First-principles data

compound  space group  theory  result  lab value
Rb3KAu6S5  P31m  r²SCAN+rVV10  convex hull distance ΔE$_{hull}$ 24 meV/atom; atomization energy per atom 3.47 eV per atom; mass density 6.41 g/cm³; DFT+SOC formation energy -0.675 eV per atom  -
TlAs$_{4}$F$_{13}$  I$\bar{4}$, no. 82  r2SCAN meta-GGA  convex hull distance ΔE$_{hull}$ 0.0 meV/atom; atomization energy per atom 3.64 eV per atom; mass density 4.29 g/cm³; DFT+SOC formation energy -2.238 eV per atom  -
CmBr$_{2}$  P6$_{3}$/mmc, no. 194  r²SCAN+rVV10  convex hull distance ΔE$_{hull}$ 0.0 meV/atom; atomization energy per atom 4.20 eV per atom; mass density 7.42 g/cm³; total magnetization 0.00 μB per formula unit; DFT+SOC formation energy -1.810 eV per atom  -
Cs2Sc2HfTe6  C2/m  r²SCAN+rVV10  convex hull distance ΔE$_{hull}$ 0.0 meV/atom; atomization energy per atom 4.24 eV per atom; mass density 5.26 g/cm³; DFT+SOC formation energy -1.352 eV per atom  -
Ba$_{2}$MgB$_{2}$S$_{6}$  C2/m, no. 12  r2SCAN meta-GGA  convex hull distance ΔE$_{hull}$ 38 meV/atom; atomization energy per atom 4.73 eV per atom; mass density 3.41 g/cm³  -
CaWN$_{3}$  C2/m, no. 12  r2SCAN meta-GGA  convex hull distance ΔE$_{hull}$ 103 meV/atom; atomization energy per atom 5.68 eV per atom; mass density 6.10 g/cm³; DFT+SOC formation energy -0.788 eV per atom  -
Ca$_{2}$MgWO$_{6}$ (calcium magnesium tungstate)  I4/m, no. 87  r2SCAN meta-GGA  convex hull distance ΔE$_{hull}$ 33 meV/atom; atomization energy per atom 6.07 eV per atom; mass density 5.51 g/cm³; DFT+SOC formation energy -2.975 eV per atom  -
CaAgP  P2$_{1}$/m, no. 11  r2SCAN meta-GGA  convex hull distance ΔE$_{hull}$ 7 meV/atom; atomization energy per atom 3.65 eV per atom; mass density 4.97 g/cm³  -
LiMgScF6  P42nm  r2SCAN meta-GGA  convex hull distance ΔE$_{hull}$ 7 meV/atom; atomization energy per atom 5.27 eV per atom; mass density 3.09 g/cm³  -
K$_{2}$AlH$_{4}$F  P4/mmm, no. 123  r2SCAN meta-GGA  convex hull distance ΔE$_{hull}$ 38 meV/atom; atomization energy per atom 2.86 eV per atom; mass density 1.67 g/cm³  -
Tl$_{2}$CaThTe$_{4}$  P2/m, no. 10  r²SCAN+rVV10  convex hull distance ΔE$_{hull}$ 17 meV/atom; atomization energy per atom 4.07 eV per atom; mass density 6.90 g/cm³; DFT+SOC formation energy -1.123 eV per atom  -
CsHgBr$_{3}$  P3$_{1}$21, no. 152  r²SCAN+rVV10  convex hull distance ΔE$_{hull}$ 0.0 meV/atom; atomization energy per atom 2.38 eV per atom; mass density 5.30 g/cm³; DFT+SOC formation energy -1.183 eV per atom  -
RbK₃As₂O₅  Cm  r2SCAN meta-GGA  convex hull distance ΔE$_{hull}$ 27 meV/atom; atomization energy per atom 3.83 eV per atom; mass density 3.29 g/cm³  -
Sc$_{2}$TiVO$_{6}$  R3, no. 146  r²SCAN+U  convex hull distance ΔE$_{hull}$ 31 meV/atom; mass density 4.28 g/cm³  -
Ca2ZrS4  Pbam  r2SCAN meta-GGA  convex hull distance ΔE$_{hull}$ 23 meV/atom; atomization energy per atom 5.25 eV per atom; mass density 3.11 g/cm³  -
Zn$_{2}$PaPuO$_{8}$  Cmmm, no. 65  r2SCAN meta-GGA  convex hull distance ΔE$_{hull}$ 87 meV/atom; atomization energy per atom 5.42 eV per atom; mass density 7.93 g/cm³; DFT+SOC formation energy -2.532 eV per atom  -
Cs$_{4}$OF  C2/m, no. 12  r²SCAN+rVV10  convex hull distance ΔE$_{hull}$ 0.0 meV/atom; atomization energy per atom 2.73 eV per atom; mass density 3.50 g/cm³  -
Sr$_{2}$FeWO$_{6}$ (strontium iron tungstate)  P2$_{1}$/c, no. 14  r²SCAN+U  convex hull distance ΔE$_{hull}$ 0.0 meV/atom; mass density 6.69 g/cm³  -
Ag$_{2}$HP$_{3}$O$_{9}$  P$\bar{1}$, no. 2  r2SCAN meta-GGA  convex hull distance ΔE$_{hull}$ 7 meV/atom; atomization energy per atom 4.68 eV per atom; mass density 4.12 g/cm³  -
BaSbO2I  Cmcm  r²SCAN+rVV10  convex hull distance ΔE$_{hull}$ 0.0 meV/atom; atomization energy per atom 4.54 eV per atom; mass density 5.75 g/cm³; DFT+SOC formation energy -2.095 eV per atom  -
RaRu$_{2}$Xe$_{5}$F$_{22}$  Fmmm, no. 69  r2SCAN meta-GGA  convex hull distance ΔE$_{hull}$ 0.0 meV/atom; atomization energy per atom 2.66 eV per atom; mass density 4.26 g/cm³; DFT+SOC formation energy -1.559 eV per atom  -
Y$_{2}$SnSe$_{4}$  Cmcm, no. 63  r²SCAN+rVV10  convex hull distance ΔE$_{hull}$ 38 meV/atom; atomization energy per atom 4.94 eV per atom; mass density 5.33 g/cm³; DFT+SOC formation energy -1.660 eV per atom  -
Ca$_{2}$PbSnCl$_{8}$  P2/m, no. 10  r²SCAN+rVV10  convex hull distance ΔE$_{hull}$ 50 meV/atom; atomization energy per atom 3.82 eV per atom; mass density 3.28 g/cm³; DFT+SOC formation energy -1.995 eV per atom  -
SrHf(AsO$_{4}$)$_{2}$  P$\bar{3}$, no. 147  r2SCAN meta-GGA  convex hull distance ΔE$_{hull}$ 40 meV/atom; atomization energy per atom 5.41 eV per atom; mass density 5.01 g/cm³; DFT+SOC formation energy -2.359 eV per atom  -
Fe$_{2}$VO$_{3}$(PO$_{4}$)  Cm, no. 8  r²SCAN+U  convex hull distance ΔE$_{hull}$ 20 meV/atom; mass density 3.97 g/cm³  -
LiY$_{4}$CuO$_{8}$  Cmmm, no. 65  r2SCAN meta-GGA  convex hull distance ΔE$_{hull}$ 36 meV/atom; atomization energy per atom 6.29 eV per atom; mass density 5.41 g/cm³  -
SbTeAt  P3m1, no. 156  r²SCAN+rVV10  convex hull distance ΔE$_{hull}$ 0.0 meV/atom; mass density 6.80 g/cm³; DFT+SOC formation energy -0.160 eV per atom  -
SrCuSb  P6$_{3}$/mmc, no. 194  r²SCAN+rVV10  convex hull distance ΔE$_{hull}$ 0.0 meV/atom; atomization energy per atom 3.79 eV per atom; mass density 5.88 g/cm³; DFT+SOC formation energy -0.829 eV per atom  -
FeGa$_{2}$Se$_{3}$S  P1, no. 1  r2SCAN meta-GGA  convex hull distance ΔE$_{hull}$ 20 meV/atom; atomization energy per atom 3.62 eV per atom; mass density 4.66 g/cm³  -
pyrite-type NiSe2  Pa-3  r2SCAN meta-GGA  convex hull distance ΔE$_{hull}$ 0.0 meV/atom; atomization energy per atom 3.56 eV per atom; mass density 6.55 g/cm³  density = 6.7948 g/cm³ (300 K)
Na$_{2}$BiScO$_{4}$  P2/m, no. 10  r2SCAN meta-GGA  convex hull distance ΔE$_{hull}$ 95 meV/atom; atomization energy per atom 4.68 eV per atom; mass density 5.66 g/cm³; DFT+SOC formation energy -2.143 eV per atom  -
Na$_{2}$TlPuBr$_{8}$  P2/m, no. 10  r²SCAN+rVV10  convex hull distance ΔE$_{hull}$ 49 meV/atom; atomization energy per atom 3.08 eV per atom; mass density 4.94 g/cm³; DFT+SOC formation energy -1.378 eV per atom  -